NaCd4P3 (R-3m)
functional: HSE06 + spin-orbit coupling
ni(600 K): 1.9e+16 cm^-3
ni(900 K): 3.4e+17 cm^-3

Zr2NiRuSb2 (I-42d)
functional: r²SCAN + spin-orbit coupling
remark: The undoped crystal's own electrons and holes change the coefficient by 10 μV/K or more up to 10¹⁸ per cm³ at 600 K and up to 10¹⁹ at 900 K, and the second set's often at heavier doping and lower temperature too. Those values, of which some even have their sign reversed, hang on the gap, and on giving electrons and holes the same relaxation time. HSE06 gives these bands a gap of 0.83 eV
ni(300 K): 1.1e+14 cm^-3
ni(600 K): 2.1e+17 cm^-3
ni(900 K): 4.1e+18 cm^-3

Ba2PCl (R-3m)
functional: r²SCAN + spin-orbit coupling
remark: The undoped crystal's own electrons and holes change the coefficient by 10 μV/K or more up to 10¹⁸ per cm³ at 900 K, and the second set's often at heavier doping and lower temperature too. Those values hang on the gap, and on giving electrons and holes the same relaxation time. r2SCAN usually makes a gap too narrow. HSE06 gives these bands a gap of 1.81 eV
ni(900 K): 1.3e+17 cm^-3

ScAlCO (R-3m)
functional: r²SCAN + spin-orbit coupling
remark: The undoped crystal's own electrons and holes change the coefficient by 10 μV/K or more up to 10¹⁸ per cm³ at 600 K and up to 10¹⁹ at 900 K, and the second set's often at heavier doping and lower temperature too. Those values hang on the gap, and on giving electrons and holes the same relaxation time. r2SCAN usually makes a gap too narrow. HSE06 gives these bands a gap of 1.18 eV
ni(300 K): 3.2e+14 cm^-3
ni(600 K): 3.5e+17 cm^-3
ni(900 K): 4.6e+18 cm^-3

KP (P212121)
functional: r²SCAN + spin-orbit coupling
ni(900 K): 3.2e+16 cm^-3

Mg2Cd3Se5 (I-4m2)
functional: r²SCAN + spin-orbit coupling
ni(900 K): 6.9e+14 cm^-3

WGe2 (Pnma)
functional: r²SCAN + spin-orbit coupling
remark: The undoped crystal's own electrons and holes change the coefficient by 10 μV/K or more up to 10²¹ per cm³ at 300 K, up to 10²¹ at 600 K and up to 10²¹ at 900 K, and the second set's often at heavier doping and lower temperature too. Those values hang on the overlap, and on giving electrons and holes the same relaxation time. HSE06 gives these bands no gap
ni(300 K): 3.7e+20 cm^-3
ni(600 K): 4.2e+20 cm^-3
ni(900 K): 5e+20 cm^-3

Hg2CdS3 (Cc)
functional: HSE06 + spin-orbit coupling
ni(600 K): 2.2e+15 cm^-3
ni(900 K): 9e+16 cm^-3

ZnAs (Pbca)
functional: r²SCAN + spin-orbit coupling
remark: The undoped crystal's own electrons and holes change the coefficient by 10 μV/K or more up to 10¹⁸ per cm³ at 600 K and up to 10¹⁹ at 900 K, and the second set's often at heavier doping and lower temperature too. Those values hang on the gap, and on giving electrons and holes the same relaxation time. r2SCAN usually makes a gap too narrow. HSE06 gives these bands a gap of 0.90 eV
ni(300 K): 9.4e+13 cm^-3
ni(600 K): 1.1e+17 cm^-3
ni(900 K): 1.6e+18 cm^-3

SnGeTe2 (R-3m)
functional: HSE06 + spin-orbit coupling
ni(300 K): 2.6e+16 cm^-3
ni(600 K): 1.4e+18 cm^-3
ni(900 K): 9.7e+18 cm^-3

chalcopyrite CuGaTe2
functional: r²SCAN + spin-orbit coupling
remark: The undoped crystal's own electrons and holes change the coefficient by 10 μV/K or more up to 10¹⁹ per cm³ at 900 K, and the second set's often at heavier doping and lower temperature too. Those values hang on the gap, and on giving electrons and holes the same relaxation time. r2SCAN usually makes a gap too narrow. HSE06 gives these bands a gap of 1.18 eV
ni(600 K): 3.7e+16 cm^-3
ni(900 K): 8.2e+17 cm^-3

Sr3Al2Sn2 (Immm)
functional: HSE06 + spin-orbit coupling
ni(300 K): 1.8e+21 cm^-3
ni(600 K): 1.8e+21 cm^-3
ni(900 K): 1.8e+21 cm^-3

Sr2SnTe2S2 (P21/m)
functional: HSE06 + spin-orbit coupling
ni(600 K): 6.4e+15 cm^-3
ni(900 K): 2.2e+17 cm^-3

Ag2Ga2Se3S (C2)
functional: r²SCAN + spin-orbit coupling
remark: The undoped crystal's own electrons and holes change the coefficient by 10 μV/K or more up to 10¹⁸ per cm³ at 900 K, and the second set's often at heavier doping and lower temperature too. Those values hang on the gap, and on giving electrons and holes the same relaxation time. r2SCAN usually makes a gap too narrow. HSE06 gives these bands a gap of 1.61 eV
ni(600 K): 7.5e+14 cm^-3
ni(900 K): 5.4e+16 cm^-3

Cu2TiS3 (C2/m)
functional: r²SCAN + spin-orbit coupling
remark: The undoped crystal's own electrons and holes change the coefficient by 10 μV/K or more up to 10¹⁹ per cm³ at 600 K and up to 10²⁰ at 900 K, and the second set's often at heavier doping and lower temperature too. Those values hang on the gap, and on giving electrons and holes the same relaxation time. r2SCAN usually makes a gap too narrow
ni(300 K): 3.1e+16 cm^-3
ni(600 K): 5.4e+18 cm^-3
ni(900 K): 3.9e+19 cm^-3

CdBeTe2 (Pmn21)
functional: r²SCAN + spin-orbit coupling
ni(900 K): 8.5e+14 cm^-3

Mg5Pd10Si16 (F-43m)
functional: r²SCAN + spin-orbit coupling
remark: The undoped crystal's own electrons and holes change the coefficient by 10 μV/K or more up to 10²¹ per cm³ at 300 K, up to 10²¹ at 600 K and up to 10²¹ at 900 K, and the second set's often at heavier doping and lower temperature too. Those values, of which some even have their sign reversed, hang on the overlap, and on giving electrons and holes the same relaxation time. HSE06 gives these bands no gap
ni(300 K): 3.6e+20 cm^-3
ni(600 K): 5.5e+20 cm^-3
ni(900 K): 7.9e+20 cm^-3

Sc2Rh5SiB2 (P4/mbm)
functional: HSE06 + spin-orbit coupling
ni(300 K): 5.4e+21 cm^-3
ni(600 K): 5.4e+21 cm^-3
ni(900 K): 5.4e+21 cm^-3

TaRuAs (F-43m)
functional: r²SCAN + spin-orbit coupling
remark: The undoped crystal's own electrons and holes change the coefficient by 10 μV/K or more up to 10¹⁹ per cm³ at 900 K, and the second set's often at heavier doping and lower temperature too. Those values hang on the gap, and on giving electrons and holes the same relaxation time. r2SCAN usually makes a gap too narrow. HSE06 gives these bands a gap of 1.32 eV
ni(600 K): 2.4e+16 cm^-3
ni(900 K): 8.3e+17 cm^-3

La2AgGaS5 (Cmc21)
functional: r²SCAN + spin-orbit coupling
remark: The undoped crystal's own electrons and holes change the coefficient by 10 μV/K or more up to 10¹⁸ per cm³ at 900 K, and the second set's often at heavier doping and lower temperature too. Those values hang on the gap, and on giving electrons and holes the same relaxation time. r2SCAN usually makes a gap too narrow. HSE06 gives these bands a gap of 2.11 eV
ni(900 K): 4.7e+16 cm^-3

La2PdS3 (C2/c)
functional: r²SCAN + spin-orbit coupling
ni(900 K): 3.4e+16 cm^-3

BiTeCl (P63mc)
functional: r²SCAN + spin-orbit coupling
remark: The undoped crystal's own electrons and holes change the coefficient by 10 μV/K or more up to 10¹⁸ per cm³ at 600 K and up to 10¹⁹ at 900 K, and the second set's often at heavier doping and lower temperature too. Those values, of which some even have their sign reversed, hang on the gap, and on giving electrons and holes the same relaxation time. r2SCAN usually makes a gap too narrow. HSE06 gives these bands a gap of 0.78 eV
ni(300 K): 5.9e+13 cm^-3
ni(600 K): 6e+16 cm^-3
ni(900 K): 9e+17 cm^-3

Sr2ZnSbP (P21/m)
functional: r²SCAN + spin-orbit coupling
remark: The undoped crystal's own electrons and holes change the coefficient by 10 μV/K or more up to 10¹⁸ per cm³ at 900 K, and the second set's often at heavier doping and lower temperature too. Those values hang on the gap, and on giving electrons and holes the same relaxation time. r2SCAN usually makes a gap too narrow. HSE06 gives these bands a gap of 0.97 eV
ni(600 K): 8.1e+16 cm^-3
ni(900 K): 1.5e+18 cm^-3

BC8 Si
functional: r²SCAN + spin-orbit coupling
remark: The undoped crystal's own electrons and holes change the coefficient by 10 μV/K or more up to 10²⁰ per cm³ at 300 K, up to 10²⁰ at 600 K and up to 10²⁰ at 900 K, and the second set's often at heavier doping and lower temperature too. Those values, of which some even have their sign reversed, hang on the overlap, and on giving electrons and holes the same relaxation time. r2SCAN can close a real gap. HSE06 gives these bands no gap
ni(300 K): 4.9e+19 cm^-3
ni(600 K): 8.2e+19 cm^-3
ni(900 K): 1.3e+20 cm^-3